DFT results

Q: What does BEEF-vdW give for CoAu2Sn4 in C2/m?
A: The calculated energy gap is 0.00 eV.